Calculated properties

calcium hafnium ruthenium oxide (Ca2HfRuO6) (C2/m); SevenNet-0 (machine-learned potential); cell volume 249.7 Å³; number of atoms in the cell 20
Heusler ScNi2Sn (Fm-3m); MS2; cell volume (Z = 4) 236.5 Å³
ordered K0.5Rb0.5MnF3 (Fm-3m); PET-OMat-S (machine-learned potential); cell volume 630.7 Å³; number of atoms in the cell 40
Ta-Mn-Cu compound TaMn4Cu27 (R3m); r2SCAN meta-GGA; cell volume (hexagonal axes, 192 atoms) 2304 Å³